Computed values

crystal & space group & system & method & remark & electronic heat capacity coefficient γ [mJ/(mol K²)] \\
\hline
TaV3C4 & Pm-3m & - & PBEsol+DMFT & - & 12.568 \\
rhombohedral Mo$_6$Ni$_7$ & R$\bar{3}$m & - & PBEsol+DMFT & - & 54.52 \\
cubic Ti$_6$AlSnC$_2$ & Fm$\bar{3}$m & - & PBEsol+DMFT & - & 19.03 \\
MgTaCo4Ga2 & P4/mmm & - & PBEsol+DMFT & - & 34.552 \\
CoAsS & Pmn21 & (010) surface, 13.6 Å film & PBEsol+DMFT & - & 2.184 \\
hexagonal VIrSi & P$\bar{6}$2m & - & PBEsol+DMFT & - & 33.93 \\
orthorhombic V$_3$CN$_2$ & Ima2 & - & PBEsol+DMFT & - & 4.410 \\
(11$\bar{2}$0) rhombohedral PdGaO$_2$ surface & R$\bar{3}$m & film 4.4 angstroms in thickness & PBEsol+DMFT & - & 10.760 \\
tetragonal MnFe$_4$Al$_3$ & P4/mmm & +1% strain applied along the [001] axis & PBEsol+DMFT & - & 64.352 \\
tetragonal Ru$_2$Ir$_9$Co & P4/mmm & - & PBEsol+DMFT & - & 27.64 \\
Hf2MnIn & P4/mmm & (110) surface, 4.4 Å film & PBEsol+DMFT & - & 11.972 \\
RuCoNiAl & - & slab cut parallel to the (100) plane, ca. 7 Å thick & PBEsol+DMFT & - & 37.292 \\
cubic Co$_2$RuSn & Fm$\bar{3}$m & - & PBEsol+DMFT & - & 110.92 \\
CaCrO3 & Pm-3m & - & PBEsol+DMFT & not the ground state & 23.540 \\
tetragonal Y$_2$Co$_5$As$_2$ & P4/mmm & - & PBEsol+DMFT & - & 31.797 \\
trigonal Mo$_3$S$_4$Se$_2$ & P3m1 & lattice fixed to that of Zr$_3$S$_4$Se$_2$ & PBEsol+DMFT & - & 48.006 \\
hexagonal NiPd$_5$ & P$\bar{6}$2m & - & PBEsol+DMFT & - & 45.900 \\
RhPt2Ga2 & Cmmm & - & PBEsol+DMFT & - & 2.650 \\
ZrTi2Si2 & P4/mbm & -3% uniaxial strain along [001] & PBEsol+DMFT & - & 9.540 \\
cubic MgRuIrSn & F$\bar{4}$3m & - & PBEsol+DMFT & - & 3.064 \\
orthorhombic Co$_5$Ga$_3$ & Cmmm & - & PBEsol+DMFT & - & 143.12 \\
monoclinic VSn$_2$S$_3$Te$_2$Se & Cm & lattice fixed to that of TaSn$_2$S$_3$Te$_2$Se & PBEsol+DMFT & - & 50.202 \\
trigonal Ti$_3$S$_4$Te$_2$ & P$\bar{3}$m1 & -2.25% isotropic strain within the (0001) plane & PBEsol+DMFT & - & 8.919 \\
orthorhombic Ag$_2$Co$_5$Cu & Cmmm & - & PBEsol+DMFT & - & 254.40 \\